- Si, migration of the Pd interstitial, charge state 0: HSE06 migration energy barrier for 3D percolation 0.15 eV
- orthorhombic CuHfSn2S5 in Cmc21, No. 36: r²SCAN Vzz(Cu) -2.21 ×10²¹ V/m², Cu quadrupolar asymmetry parameter ηQ 0.47, modulus of the copper nuclear quadrupole coupling e²Qq/h 11.7 MHz, Cu NQR frequency ν_NQR (highest line) 6.08 MHz, Vzz(Hf) 4.29 ×10²¹ V/m², Hf quadrupolar asymmetry parameter ηQ 0.12
- tetragonal LaRh2Si2 in I4/mmm, No. 139: isotropic Eliashberg theory in r²SCAN superconducting critical temperature Tc (isotropic Migdal–Eliashberg, r2SCAN) 0.6 K
- alpha-As2Te3 in C2/m, No. 12, p-type transport: r²SCAN + spin-orbit coupling (remark: The undoped crystal's own electrons and holes change the coefficient by 10 μV/K or more up to 10¹⁹ per cm³ at 600 K and up to 10²⁰ at 900 K, and the second set's often at heavier doping and lower temperature too. Those values, of which some even have their sign reversed, hang on the gap, and on giving electrons and holes the same relaxation time. r2SCAN usually makes a gap too narrow. HSE06 gives these bands a gap of 0.58 eV) 900 K Seebeck coefficient when doped to 1e+18 carriers per cubic centimeter -109 μV/K, 900 K Seebeck coefficient when doped to 1e+19 carriers per cubic centimeter 48 μV/K, 900 K Seebeck coefficient when doped to 1e+20 carriers per cubic centimeter 268 μV/K, 900 K Seebeck coefficient when doped to 1e+21 carriers per cubic centimeter 127 μV/K
- Sc3Co in Pnma: r²SCAN mean Bader charge on scandium atoms 0.98 e, mean Bader charge on cobalt atoms -2.95 e
- tetragonal Mo3WS12 in P4, No. 75: LDA calculated bandgap energy 1.04 eV
- rhombohedral Y4GeS3 in R-3m, No. 166: r²SCAN g(EF) 0.26 per eV per atom
- rhombohedral TiNb3O6 in R-3, No. 148, (10-11) face: r²SCAN+U+rVV10 surface energy σ 1.09 J m⁻²